thallium tantalum selenide (I-43m, no. 217)
functional: r²SCAN+rVV10
convex hull distance ΔE_hull: 0.0 meV/atom
cohesive energy: 3.95 eV/atom
crystallographic density D_x: 7.55 g/cm³
formation energy with SOC: -0.623 eV/atom

YCeLi2Te4 (P2/m, no. 10)
functional: r²SCAN+rVV10
convex hull distance ΔE_hull: 11 meV/atom
cohesive energy: 4.26 eV/atom
crystallographic density D_x: 5.28 g/cm³
formation energy with SOC: -1.511 eV/atom

C14H10N2OS (Pc, no. 7)
functional: r²SCAN+rVV10
convex hull distance ΔE_hull: 222 meV/atom
cohesive energy: 5.28 eV/atom
crystallographic density D_x: 1.50 g/cm³

Co19Cu5O32 (Cm, no. 8)
functional: r²SCAN+U
convex hull distance ΔE_hull: 19 meV/atom
crystallographic density D_x: 6.21 g/cm³

Zn4Li3NaF12 (Im-3, no. 204)
functional: r²SCAN
convex hull distance ΔE_hull: 34 meV/atom
cohesive energy: 3.89 eV/atom
crystallographic density D_x: 4.11 g/cm³

C3H7MnNO7 (P212121, no. 19)
functional: r²SCAN+U+rVV10
convex hull distance ΔE_hull: 227 meV/atom
crystallographic density D_x: 1.90 g/cm³

AgYSiS4 (P21/m, no. 11)
functional: r²SCAN
convex hull distance ΔE_hull: 56 meV/atom
cohesive energy: 4.53 eV/atom
crystallographic density D_x: 3.70 g/cm³

MnCo3Li3O8 (C2/m, no. 12)
functional: r²SCAN+U
convex hull distance ΔE_hull: 37 meV/atom
crystallographic density D_x: 4.88 g/cm³

CsKHgO2 (I4mm)
functional: r²SCAN
convex hull distance ΔE_hull: 41 meV/atom
cohesive energy: 2.67 eV/atom
crystallographic density D_x: 5.30 g/cm³
formation energy with SOC: -1.150 eV/atom

boron monosulfide (R3m, no. 160)
functional: r²SCAN+rVV10
convex hull distance ΔE_hull: 10 meV/atom
cohesive energy: 5.17 eV/atom
crystallographic density D_x: 2.59 g/cm³

SmSBr (Pmmn, no. 59)
functional: r²SCAN+rVV10
remark: 4f levels left out
convex hull distance ΔE_hull: 48 meV/atom
crystallographic density D_x: 4.79 g/cm³
lab value: SmSBr (monoclinic, P21/c): density 5.35 g/cm³ (X-ray density)

V3Fe3NaO12 (P1, no. 1)
functional: r²SCAN+U
convex hull distance ΔE_hull: 13 meV/atom
crystallographic density D_x: 3.66 g/cm³